Calculated properties

orthorhombic WHfTaC3 (Imm2) was studied in DFT (PBEsol), where its bulk modulus equals 327 GPa. O on N's site in C4H6N8S2 (P21/c) (site 4e at 0.07 0.72 0.49) was studied in r2SCAN+rVV10 with HSE06 band edges, where its zero phonon line (hole capture at charge -1) equals 2.94 eV, its relaxation energy (hole capture at charge -1) equals 0.96 eV, its mean phonon energy (hole capture at charge -1) equals 59 meV, its classical barrier to nonradiative capture (hole capture at charge -1) equals 1.03 eV, its emission peak if radiative (hole capture at charge -1) equals 1.98 eV and its emission width at 300 K (hole capture at charge -1) equals 0.62 eV. orthorhombic Fe5Ir3 (Cmmm) was studied in DFT (r2SCAN), where its colour CIELAB (L*) equals 77, its colour CIELAB (a*) equals 1, its colour CIELAB (b*) equals 0.00 and its colour CIELAB (C*) equals 1. orthorhombic ordered Mg0.5Zn0.5Se (Pmn21) was studied in r2SCAN+rVV10 and r2SCAN (remark: signs depend on the cell's orientation), where its piezoelectric strain coefficient (d15) equals -5.4 pC/N, its piezoelectric strain coefficient (d24) equals 4.9 pC/N, its piezoelectric strain coefficient (d31) equals -1.7 pC/N, its piezoelectric strain coefficient (d32) equals 2.8 pC/N and its piezoelectric strain coefficient (d33) equals -1.1 pC/N. Within PBEsol+DMFT, tetragonal SrIrCoB2 (I-4m2) is found to have a largest lasting moment of a d shell in the paramagnet of 0.051 μB, a largest instantaneous moment of a d shell of 1.381 μB and a mass enhancement of the quasiparticles of 1.137. Within hybrid DFT (HSE06), a zinc atom occupying a hafnium site (Zn(Hf)) in a-Hf33.33O66.67 (remark: this method failed its lab check; a learned potential made the glass) is found to have a standard deviation over sites of the transition level above valence band (0/-1) of 0.35 eV and a standard deviation over sites of the transition level above valence band (-1/-2) of 0.18 eV. Within hybrid DFT (HSE06), Li on Ca's site in scheelite-type CaMoO4 (I41/a) is found to have a transition level above valence band (+1/-1) of 1.07 eV and a transition level below conduction band (+1/-1) of 3.99 eV. monoclinic Zr4AuIn (P2/m) was studied in DFT (r2SCAN), where its volume equals 21.6 Å³ per atom. rhombohedral Cd7S5Se2 (R3m) was studied in Stillinger-Weber (force field) (remark: without LO-TO splitting), where its top optical phonon equals 377 cm⁻¹. Within r2SCAN+rVV10, rhombohedral K3La3CeS8 (R-3m) is found to have a mean Bader charge (K) of 0.82 e, a mean Bader charge (La) of 1.93 e, a mean Bader charge (Ce) of 1.97 e and a mean Bader charge (S) of -1.28 e. Within DFT (r2SCAN), monoclinic Rb2KInBr4 (P2/m) (+2% [001] uniaxial strain) (remark: without LO-TO splitting) is found to have a top optical phonon of 119 cm⁻¹. Within r2SCAN+U+rVV10, tetragonal Tl3Mn2Br2Cl5 (I4/mmm) is found to have an energy above hull of 9 meV/atom, a density of 5.39 g/cm³ and a formation energy with spin-orbit coupling of -1.291 eV/atom. A zirconium atom occupying a scandium lattice site (Zr(Sc)) in scandium aluminate perovskite (Pnma) (in the growth environment that most promotes this defect) was studied in r2SCAN with HSE06 band edges (remark: further charges may be stable), where its formation energy with Fermi level at valence band top (charge +1) equals -4.16 eV, its formation energy with Fermi level at valence band top (charge 0) equals 1.45 eV and its formation energy with Fermi level at valence band top (charge -1) equals 8.87 eV. Ba2(C2O4)2·7H2O (C2/c) was studied in r2SCAN+rVV10, where its gap slope with pressure equals 3.2 meV/GPa, its computed gap slope with log volume equals -0.12 eV, its computed least direct gap slope with log volume equals -0.33 eV and its hydrostatic bulk modulus equals 37.9 GPa. Nb12WO33 (C2) was studied in DFT (r2SCAN), where its highest polar longitudinal frequency equals 1008 cm-1. Within r2SCAN+rVV10, monoclinic TlFeSe2 (C2/m) is found to have a computed band gap of 0.96 eV. As measured, it has a band gap of 0.68 eV (electrical conductivity vs temperature). L12 Mn3Ir (Pm-3m) was studied in DFT (r2SCAN), where its vibrational free energy (50 K) equals 33 meV/atom, its vibrational free energy (100 K) equals 31 meV/atom, its vibrational free energy (200 K) equals 14 meV/atom, its vibrational free energy (298 K) equals -13 meV/atom, its vibrational free energy (600 K) equals -138 meV/atom and its vibrational free energy (1000 K) equals -364 meV/atom. Y on Hf's site next to Y on Zr's site in HfZrO4 (Pc) (an ordered alloy) was studied in hybrid DFT (HSE06), where its metastable transition level above valence band (0/-1) equals 1.12 eV, its metastable transition level below conduction band (0/-1) equals 4.46 eV, its metastable transition level above valence band (-1/-2) equals 0.71 eV and its metastable transition level below conduction band (-1/-2) equals 4.87 eV. hexagonal BaAgSn (P63/mmc) was studied in MACE-MPA-0 (machine-learned potential), where its lowest optical phonon at the zone centre (negative if imaginary) equals 47.23 cm⁻¹. Within HSEsol, tetragonal MgSc2Rh (P4/mmm) (lattice fixed to that of MgSc2Co) is found to have a density of states within about 0.2 eV of the Fermi level of 0.443 states/eV per atom. Within r2SCAN+rVV10, monoclinic Cs2GeSe4(001) surface (C2/m) (top layer Se, then Cs) is found to have a tensile surface stress averaged over directions of 0.1 N/m. Free holes in cubic cesium sodium bismuth chloride (Fm-3m) was studied in r2SCAN + SOC, where its Seebeck coefficient at 600 K (doping 1e+18 per cm³) equals 763 μV/K, its Seebeck coefficient at 600 K (doping 1e+19 per cm³) equals 564 μV/K, its Seebeck coefficient at 600 K (doping 1e+20 per cm³) equals 365 μV/K and its Seebeck coefficient at 600 K (doping 1e+21 per cm³) equals 159 μV/K. Within DFT (r2SCAN), a phosphorus atom occupying a selenium lattice site (P(Se)) in orthorhombic Na3NbS2Se2 (Fmm2) (on 1 of 8 sublattice sites) is found to have a computed widest gap near the Fermi level of 1.210 eV and a computed gap between filled and empty levels of 0.079 eV. Within r2SCAN+rVV10, Ta5N6(0001) deposited on GeSe(100) is found to have a shortest distance across of 2.59 Å and an interface dipole of 0.276 eV. Within r2SCAN+rVV10, orthorhombic BaSeCl (Immm) is found to have an electrons per atom (filled shells, Ba 5p) of 6.0, a band centre from the valence band top (filled shells, Ba 5p) of -12.44 eV, an electrons per atom (filled shells, Se 4p) of 4.8, a band centre from the valence band top (filled shells, Se 4p) of -1.88 eV, an electrons per atom (filled shells, Cl 3p) of 5.8 and a band centre from the valence band top (filled shells, Cl 3p) of -3.42 eV. Within r2SCAN+rVV10, Fr2PBr5 (I4mm) is found to have a distance to the next valence band of 0.83 eV. Within r2SCAN+rVV10, monoclinic La4CoCl5 (C2/m) is found to have a bulk modulus of 32 GPa. V on Al's site in Al4CO4 (Cmc21) (site 4a at 0 0.4 0.08) was studied in r2SCAN with HSE06 band edges, where its transition level above valence band (+2/+1) equals 0.94 eV, its transition level below conduction band (+2/+1) equals 4.25 eV, its transition level above valence band (+1/0) equals 2.56 eV, its transition level below conduction band (+1/0) equals 2.63 eV and its transition level above valence band (0/-1) equals 5.07 eV. tetragonal ordered Sn0.7Ge0.3 (I4/mmm) was studied in DFT (r2SCAN), where its energy of formation equals 0.23 eV per atom. Within hybrid DFT (HSE06), orthorhombic barium metaniobate(001) surface (C2221) (top layer half a plane of Ba2O2, then 3 O, from the bulk band edges) is found to have a surface electron affinity of 2.08 eV. The (021) surface of GdFeNi4 (Cmmm) was studied in DFT (r2SCAN), where its work function equals 4.01 eV. A phosphorus atom occupying a silicon lattice site (P(Si)) in coesite (silicon dioxide) (at (0.22, 0.41, 0.46), Wyckoff 8f) was studied in r2SCAN with HSE06 band edges, where its zero phonon line (hole capture at charge -1) equals 5.65 eV, its relaxation energy (hole capture at charge -1) equals 3.06 eV, its mean phonon energy (hole capture at charge -1) equals 52 meV, its classical barrier to nonradiative capture (hole capture at charge -1) equals 0.55 eV, its emission peak if radiative (hole capture at charge -1) equals 2.59 eV and its emission width at 300 K (hole capture at charge -1) equals 1.07 eV.